orthorhombic ordered RaTe₀.₂₅Se₀.₇₅ (Pmmm) was studied in HSE06, where its theoretical E_gap equals 2.79 eV. tetragonal P2 Ru2 Y1 (P4/nmm) was studied in PET-OMat-S (machine-learned potential), where its bulk elastic modulus equals 169 GPa. Within r2SCAN+rVV10, hexagonal SrCuAs(101̄2) on top of tetragonal rubidium azide (112) is found to have a work per unit area to separate the interface into two free surfaces of 0.665 J/m², a minimum interfacial distance of 2.24 Å and an interfacial dipole energy of 1.79 eV. Within r2SCAN+U, orthorhombic potassium manganese trichloride (KMnCl₃) (Pnma) is found to have a shear modulus of 15.5 GPa, a Young's modulus E of 40.3 GPa, a ν of 0.30, a density of 2.67 g/cm^3, a bulk modulus B of 33.8 GPa and a universal elastic anisotropy index of 0.12. In the lab, KMnCl3 (tetragonal perovskite) shows a density of 2.67 g/cm³ (flotation in toluene).